{"compound": "SrCaMgSbAs", "space_group": "Cmc21", "method": "r²SCAN and r²SCAN+rVV10", "largest linear electro-optic coefficient [pm/V]": 2.06, "largest EO figure of merit n³r [pm/V]": 48.6, "maximum n³r/ε with ε along the applied field [pm/V]": 3.08}
{"compound": "ordered Mg0.5Hg0.25Cd0.25S", "space_group": "I-42m, no. 121", "method": "r2SCAN", "largest linear electro-optic coefficient [pm/V]": 4.70, "largest EO figure of merit n³r [pm/V]": 52.7, "maximum n³r/ε with ε along the applied field [pm/V]": 5.60}
{"compound": "Ge2P2S6", "space_group": "Pc, no. 7", "method": "r²SCAN and r²SCAN+rVV10", "largest linear electro-optic coefficient [pm/V]": 10.9, "largest EO figure of merit n³r [pm/V]": 164, "maximum n³r/ε with ε along the applied field [pm/V]": 11.3}
{"compound": "orthorhombic GaLiS2", "method": "r2SCAN", "largest linear electro-optic coefficient [pm/V]": 1.38, "largest EO figure of merit n³r [pm/V]": 13.7, "maximum n³r/ε with ε along the applied field [pm/V]": 1.82}
{"compound": "AgBiSeS", "space_group": "P63mc", "method": "r²SCAN and r²SCAN+rVV10", "largest linear electro-optic coefficient [pm/V]": 3.89, "largest EO figure of merit n³r [pm/V]": 156, "maximum n³r/ε with ε along the applied field [pm/V]": 3.21}
{"compound": "BaCa(CO3)2", "space_group": "P21/m", "method": "r2SCAN", "largest linear electro-optic coefficient [pm/V]": 0.00, "largest EO figure of merit n³r [pm/V]": 0.00, "maximum n³r/ε with ε along the applied field [pm/V]": 0.00}
{"compound": "monoclinic Nb12O33W", "method": "r2SCAN", "largest linear electro-optic coefficient [pm/V]": 11.1, "largest EO figure of merit n³r [pm/V]": 126, "maximum n³r/ε with ε along the applied field [pm/V]": 2.75}
{"compound": "Cd2TeSe", "space_group": "P-4m2", "method": "r²SCAN and r²SCAN+rVV10", "largest linear electro-optic coefficient [pm/V]": 5.28, "largest EO figure of merit n³r [pm/V]": 100, "maximum n³r/ε with ε along the applied field [pm/V]": 9.65}
{"compound": "Cu4HfS4", "space_group": "I-42m, no. 121", "method": "r2SCAN", "largest linear electro-optic coefficient [pm/V]": 3.11, "largest EO figure of merit n³r [pm/V]": 65.9, "maximum n³r/ε with ε along the applied field [pm/V]": 7.28}
{"compound": "Ba2Ge5Si3O18", "space_group": "P-6", "method": "r2SCAN", "largest linear electro-optic coefficient [pm/V]": 1.02, "largest EO figure of merit n³r [pm/V]": 5.18, "maximum n³r/ε with ε along the applied field [pm/V]": 0.64}
{"compound": "Cu2S4ZnZr", "space_group": "I-42m, no. 121", "method": "r2SCAN", "largest linear electro-optic coefficient [pm/V]": 3.94, "largest EO figure of merit n³r [pm/V]": 92.2, "maximum n³r/ε with ε along the applied field [pm/V]": 8.17}
{"compound": "As3InO9", "space_group": "Cc, no. 9", "method": "r2SCAN", "largest linear electro-optic coefficient [pm/V]": 1.48, "largest EO figure of merit n³r [pm/V]": 7.83, "maximum n³r/ε with ε along the applied field [pm/V]": 1.26}
{"compound": "GeKNO", "space_group": "Pca21, no. 29", "method": "r2SCAN", "largest linear electro-optic coefficient [pm/V]": 0.78, "largest EO figure of merit n³r [pm/V]": 5.25, "maximum n³r/ε with ε along the applied field [pm/V]": 0.72}
{"compound": "HgLiO4P", "space_group": "P-421m, no. 113", "method": "r2SCAN", "largest linear electro-optic coefficient [pm/V]": 2.62, "largest EO figure of merit n³r [pm/V]": 15.2, "maximum n³r/ε with ε along the applied field [pm/V]": 1.79}
{"compound": "CaGa2O7Sb2", "space_group": "R32, no. 155", "method": "r2SCAN", "largest linear electro-optic coefficient [pm/V]": 3.37, "largest EO figure of merit n³r [pm/V]": 24.6, "maximum n³r/ε with ε along the applied field [pm/V]": 1.39}
{"compound": "ordered AgIn0.5Ga0.5S2", "space_group": "I-4, no. 82", "method": "r2SCAN", "largest linear electro-optic coefficient [pm/V]": 3.97, "largest EO figure of merit n³r [pm/V]": 64.2, "maximum n³r/ε with ε along the applied field [pm/V]": 6.85}